## corundum-type Ta₂Mg₄O₉ [P3̄c1, No. 165]
hybrid DFT (HSE06) results
net moment per formula unit: 0.00 μB

## MgC₂ [P6/mmm, No. 191]
DFT (r2SCAN) results
magnetic moment: 0.00 μB per formula unit

## ZnFeRuTa [F4̄3m, No. 216]
HISS results
remark: other calculations of this phase find no net moment
magnetic moment per formula unit: 1.12 μB

## MoKO₃ [Pm3̄m, No. 221]
DFT (r2SCAN) results
remark: the magnetic order is undecided
magnetic moment: 0.14 μB per formula unit

## Sr3Pb2MgO8 [Pm]
DFT (r2SCAN) results
net moment per formula unit: 0.00 μB

## PdCoFe₂ [P4/mmm, No. 123]
WC results
remark: another spin order may be lower
total spin moment: 7.79 μB per formula unit

## ScFeMgO₄ [P4₁22, No. 91]
r²SCAN+U results
magnetic moment: 0.00 μB per formula unit

## NiSc₆Ge₂ [P6̄2m, No. 189]
DFT (r2SCAN) results
magnetic moment per formula unit: 3.18 μB

## Mn₂EuLaO₆ [P4/mmm, No. 123]
DFT (PBEsol) results
remark: another spin order may be lower
total magnetic moment: 13.35 μB/formula unit

## GdLiBr [P3̄m1, No. 164]
r²SCAN+rVV10 results
net magnetic moment: 0.00 μB per formula unit

## monoclinic BiCs₃Br₆
r²SCAN+rVV10 results
net moment: 0.00 μB/formula unit

## NiCu₃RuCoW₂ [C2/m, No. 12]
hybrid DFT (HSE06) results
remark: another spin order may be lower
total magnetic moment: 4.23 μB per formula unit

## YLa₂Sr₂BaTe₆ [R3̄m, No. 166]
r²SCAN+rVV10 results
magnetic moment: 0.00 μB/formula unit

## MoSi2-type Al₂Os
DFT (r2SCAN) results
total magnetic moment: 0.00 μB per formula unit

## Be₂ZnN₂ [I4̄m2, No. 119]
hybrid DFT (HSE06) results
total spin moment: 0.00 μB per formula unit

## Ta₆Si₂O₉N₂ [P3̄m1, No. 164]
DFT (PBEsol) results
magnetic moment: 0.00 μB/formula unit